crystal & symmetry & case & theory & result \\
\hline
beta-TeI & #12 & electrons & HSE06+SOC & thermoelectric power (TEP) at 900 K with doping of 1e+18 per cubic centimetre -588 μV/K; thermoelectric power (TEP) at 900 K with doping of 1e+19 per cubic centimetre -411 μV/K; thermoelectric power (TEP) at 900 K with doping of 1e+20 per cubic centimetre -216 μV/K; thermoelectric power (TEP) at 900 K with doping of 1e+21 per cubic centimetre -61 μV/K \\
K3Al2P3 & P21/m & - & r2SCAN+rVV10 & m$_h$* along b 0.76 m_e; hole band mass in a direction inclined at 6° to [001] 1.7 m_e; effective mass of holes at 6° to the bc-plane normal 5.8 m_e \\
triclinic C$_{15}$H$_{12}$Br$_2$N$_2$ & #2 & - & r2SCAN+rVV10 & electron effective mass at 11° from [11−1] 1.9 m_e; electron effective mass at 17° from [011] 2.9 m_e; effective mass of electrons at an angle of 20° to the normal of the (100) plane 6.2 m_e \\
TlH2PO3 & Pna21 & - & r2SCAN meta-GGA & theoretical VBM–CBM gap 4.14 eV \\